formula  symmetry  functional  result
HfNbO4  Cmmm  DFT (PBEsol)  unit cell volume 145.5 Å³; number of formula units Z 2
PdPtSi2  Pmn21  DFT (PBE)  unit cell volume 123.0 Å³; number of atoms in the cell 8
C2Fe3Mn4Zn  P4/mmm  DFT (r2SCAN)  unit cell volume 118.7 Å³; number of formula units Z 1
AgGaHg2S2Se2  Fmm2  PET-OMAD-S (machine-learned potential)  unit cell volume 790.8 Å³; number of atoms in the cell 32
Ge3SSeTe  P3m1  DFT (r2SCAN)  unit cell volume (6 atoms) 144.5 Å³; volume per atom 24.09 Å³
HfIn3Sc2  P4/mmm  WC  unit cell volume (6 atoms) 128.6 Å³; volume per atom 21.43 Å³
CuAsTe2  P-4m2  DFT (PBEsol)  unit cell volume (Z = 1) 111.3 Å³
Se4TiZr2  C2/m  DFT (r2SCAN)  unit cell volume 308.6 Å³; number of formula units Z 2
rock-salt CaSe  Fm-3m  DFT (PBEsol)  unit cell volume 202.9 Å³; number of atoms in the cell 8; volume per atom 25.36 Å³
Cs2Sn2Cl3Br3  Pmm2  DFT (PBEsol)  unit cell volume 359.5 Å³; number of formula units Z 1
ordered Zr0.5Ti0.5S2  P21/m  DFT-LDA  unit cell volume (12 atoms) 213.1 Å³
Y2CoNi9  Cmmm  DFT (r2SCAN)  unit cell volume (Z = 2) 319.7 Å³; volume per atom 13.32 Å³
AuGa5Zr3  P-62m  DFT (r2SCAN)  unit cell volume (Z = 1) 161.0 Å³; volume per atom 17.89 Å³
Co5Ni12Y7  P-3m1  DFT (PBEsol)  unit cell volume (24 atoms) 341.0 Å³
Li3PS3Se  Cm  DFT-LDA  unit cell volume 304.3 Å³; number of atoms in the cell 16
BaGa2Po4  I422  hybrid DFT (HSE06)  unit cell volume 533.0 Å³; number of atoms in the cell 14; volume per atom 38.07 Å³
Cu3Nd2O6  C2/m  r2SCAN+U  unit cell volume 548.7 Å³; number of formula units Z 4
LaAuRuO4  Pmc21  DFT (r2SCAN)  unit cell volume (Z = 10) 978.6 Å³
Ca2CuP2Pd  P-6m2  MACE-MPA-0 (machine-learned potential)  unit cell volume (6 atoms) 116.8 Å³
Ti3Pt  Pm-3n  DFT (r2SCAN)  unit cell volume (Z = 2) 126.7 Å³; volume per atom 15.84 Å³
Al2Hf2Ir2MnNi  P-4m2  DFT (r2SCAN)  unit cell volume 117.9 Å³; number of atoms in the cell 8
BiGeTe3  R-3  r2SCAN+D4  unit cell volume (hexagonal axes) 1032 Å³; number of atoms in the cell 30; volume per atom 34.41 Å³
spinel CdS4Y2  -  DFT (r2SCAN)  unit cell volume (Z = 8) 1424 Å³
Mn2Pd  Immm  DFT (r2SCAN)  unit cell volume (6 atoms) 88.44 Å³
Re2SnV  Ama2  DFT (PBE)  unit cell volume 257.7 Å³; number of formula units Z 4
Hf3Ni2Sn3  Amm2  DFT (PBE)  unit cell volume 319.7 Å³; number of formula units Z 2; volume per atom 19.98 Å³
Fe5Ni3PdPt  P4mm  DFT (PBEsol)  unit cell volume (Z = 1) 118.6 Å³
GaNTa3  Cmcm  DFT (r2SCAN)  unit cell volume 285.2 Å³; number of formula units Z 4
HfSe10Zr4  C2/m  r2SCAN+D3(BJ)-ATM  unit cell volume 771.1 Å³; number of formula units Z 2
Bi3InSe8Sn2  C2/m  r2SCAN+rVV10  unit cell volume 791.3 Å³; number of formula units Z 2
Heusler Co2SnTi  -  DFT (r2SCAN)  unit cell volume 222.1 Å³; number of atoms in the cell 16; volume per atom 13.88 Å³
C15 GdFe2  Fd-3m  BEEF-vdW  unit cell volume (24 atoms) 405.6 Å³; volume per atom 16.90 Å³